{"formula": "Am2Se2S", "sg": "#63", "xc": "r²SCAN+rVV10", "energy above hull [meV/atom]": 64, "cohesive energy [eV/atom]": 4.63, "states at Fermi level [per eV per atom]": 0.86, "unenhanced Sommerfeld coefficient [mJ/(mol K²)]": 10.20, "density [g/cm³]": 8.76, "formation energy with spin-orbit coupling [eV/atom]": -1.922}
{"formula": "MgPd6Al8", "sg": "#148", "xc": "DFT (r2SCAN)", "energy above hull [meV/atom]": 17, "cohesive energy [eV/atom]": 4.45, "states at Fermi level [per eV per atom]": 0.24, "unenhanced Sommerfeld coefficient [mJ/(mol K²)]": 8.4, "density [g/cm³]": 6.03}
{"formula": "Ba2ZrNbO6", "sg": "#225", "case": "external pressure of 4 GPa", "xc": "PBEsol+DMFT", "electronic heat capacity coefficient γ [mJ/(mol K²)]": 8.50}
{"formula": "PrNi2", "sg": "#227", "xc": "DFT (r2SCAN)", "isochoric heat capacity (50 K) [J/(mol K)]": 26.1, "isochoric heat capacity (100 K) [J/(mol K)]": 54.0, "isochoric heat capacity (200 K) [J/(mol K)]": 68.4, "isochoric heat capacity (298 K) [J/(mol K)]": 72.0, "isochoric heat capacity (600 K) [J/(mol K)]": 74.1, "isochoric heat capacity (1000 K) [J/(mol K)]": 74.7, "observed": "heat capacity 77.62 J/(mol K) (298.15 K)"}
{"formula": "NbSi2C3", "sg": "#186", "xc": "PBEsol+DMFT", "electronic heat capacity coefficient γ [mJ/(mol K²)]": 7.068}
{"formula": "TaPdGa", "sg": "#107", "xc": "DFT (r2SCAN)", "energy above hull [meV/atom]": 74, "cohesive energy [eV/atom]": 5.38, "states at Fermi level [per eV per atom]": 0.37, "unenhanced Sommerfeld coefficient [mJ/(mol K²)]": 2.64, "density [g/cm³]": 12.8, "formation energy with spin-orbit coupling [eV/atom]": -0.408}
{"formula": "C2H8ONI", "sg": "P-1", "xc": "r²SCAN+rVV10", "vibrational entropy (50 K) [J/(mol K)]": 29, "vibrational entropy (100 K) [J/(mol K)]": 66, "vibrational entropy (200 K) [J/(mol K)]": 124, "vibrational entropy (298 K) [J/(mol K)]": 165, "vibrational entropy (600 K) [J/(mol K)]": 270, "vibrational entropy (1000 K) [J/(mol K)]": 378}
{"formula": "CoSb2O4", "sg": "#84", "xc": "r²SCAN+U", "isochoric heat capacity (50 K) [J/(mol K)]": 32.9, "isochoric heat capacity (100 K) [J/(mol K)]": 70.0, "isochoric heat capacity (200 K) [J/(mol K)]": 116.2, "isochoric heat capacity (298 K) [J/(mol K)]": 140.0, "isochoric heat capacity (600 K) [J/(mol K)]": 163.8, "isochoric heat capacity (1000 K) [J/(mol K)]": 170.8}
{"formula": "Hf5Ge3N", "sg": "P63/mcm", "xc": "DFT (r2SCAN)", "energy above hull [meV/atom]": 0.0, "cohesive energy [eV/atom]": 6.42, "states at Fermi level [per eV per atom]": 0.32, "unenhanced Sommerfeld coefficient [mJ/(mol K²)]": 6.84, "density [g/cm³]": 12.44, "formation energy with spin-orbit coupling [eV/atom]": -1.063}
{"formula": "ErIr3B2", "sg": "#191", "xc": "DFT (r2SCAN)", "remark": "4f levels left out", "energy above hull [meV/atom]": 5, "states at Fermi level [per eV per atom]": 0.28, "unenhanced Sommerfeld coefficient [mJ/(mol K²)]": 3.90, "density [g/cm³]": 16.01, "formation energy with spin-orbit coupling [eV/atom]": -0.751, "observed": "ErIr3B2 (C2/m): density 16.16 g/cm³ (calculated from unit cell, X-ray diffraction)"}
{"formula": "amorphous Al0.58Zr0.42O0.734N0.651", "xc": "r²SCAN+rVV10", "remark": "a learned potential made the glass", "vibrational entropy at 300 K [k_B per atom]": 1.85, "zero-point energy [meV/atom]": 81.6}
{"formula": "Zr2CBi", "sg": "#194", "xc": "DFT (r2SCAN)", "energy above hull [meV/atom]": 1, "cohesive energy [eV/atom]": 6.08, "states at Fermi level [per eV per atom]": 0.45, "unenhanced Sommerfeld coefficient [mJ/(mol K²)]": 4.28, "density [g/cm³]": 8.90, "formation energy with spin-orbit coupling [eV/atom]": -0.744}
{"formula": "amorphous Zr45Ti20Mo6Si29", "xc": "DFT (r2SCAN)", "remark": "a learned potential made the glass", "vibrational entropy at 300 K [k_B per atom]": 3.64, "zero-point energy [meV/atom]": 37.2}
{"formula": "Y2Cr2CSi2", "sg": "#12", "xc": "PBEsol+DMFT", "electronic heat capacity coefficient γ [mJ/(mol K²)]": 8.960}
{"formula": "Ni2VAl", "sg": "Fm-3m", "xc": "PBEsol+DMFT", "electronic heat capacity coefficient γ [mJ/(mol K²)]": 11.180, "observed": "Sommerfeld coefficient 14.168 mJ/(mol K²) (Heusler)"}
{"formula": "HfNb2", "sg": "P-62m", "xc": "PBEsol+DMFT", "electronic heat capacity coefficient γ [mJ/(mol K²)]": 11.709}